Simulation summary

With Boltzmann equation in r2SCAN, with Ge's mass set to 28, we obtain for GeMoO4 in I41md, no. 109 (temperature: 300, mass of: Ge, mass: 28.0) (remark: without scattering by electrons or spins) a lattice thermal conductivity along b at 300 K by the Boltzmann equation in r2SCAN, with one element's mass changed of 19.42 W/(m K) and a lattice thermal conductivity along c at 300 K by the Boltzmann equation in r2SCAN, with one element's mass changed of 24.88 W/(m K).